PET-OMat-S (machine-learned potential) predicts that CoFeB2 (P21/m, #11) has a volume of the unit cell of 62.76 Å³ and a number of formula units Z of 2. r2SCAN predicts that Au2NbTa2 (I4/mmm, #139) has a unit-cell volume (10 atoms) of 175.9 Å³. PBEsol predicts that tetragonal IrV has a conventional cell volume of 26.92 Å³ and a number of formula units Z of 1. PBEsol gives Ti2ZrHfO8 (I-4m2, #119) a conventional cell volume of 290.8 Å³ and a number of formula units Z of 2. PBE gives Fe2PrSiC (Cmcm, #63) a unit cell volume (20 atoms) of 283.8 Å³. r2SCAN predicts that Pd5Y2Sr3 (P4/mmm, #123) has a cell volume of 238.4 Å³ and a number of atoms in the cell of 10. GFN1-xTB (tight binding) predicts that AlB3N2As2 (Cm, #8) has a conventional cell volume of 173.5 Å³, a number of formula units Z of 2 and a volume per atom of 10.85 Å³. r2SCAN+rVV10 gives BaSb2O7B2 (P63/m, #176) a volume of the unit cell (72 atoms) of 987.1 Å³. r2SCAN+rVV10 gives AuSr16Tl15Br32Cl16 (P1, #1) a cell volume (Z = 1) of 2658 Å³. r2SCAN gives B1 yttrium monocarbide a unit-cell volume (Z = 4) of 131.7 Å³. r2SCAN+U gives iron monouranate (Pca21, #29) a conventional cell volume of 305.8 Å³ and a number of atoms in the cell of 24. PBE predicts that Ni8FeMn7 (Fmmm, #69) has a unit cell volume of 789.6 Å³ and a number of formula units Z of 4. r2SCAN gives ordered Ba0.5Sr0.5Rh2Sn (P-6m2, #187) a unit cell volume of 195.0 Å³, a number of atoms in the cell of 8 and a volume per atom of 24.38 Å³. r2SCAN predicts that Rh4UYB4C2 (Cmmm, #65) (remark: doubtful) has a volume of the unit cell (Z = 2) of 295.2 Å³. PBEsol gives Zn3Be3Se3TeS2 (P31m, #157) a cell volume (Z = 1) of 232.6 Å³. r2SCANh gives tetragonal silicon(IV) sulfide (I-42d, #122) a unit cell volume (12 atoms) of 267.0 Å³.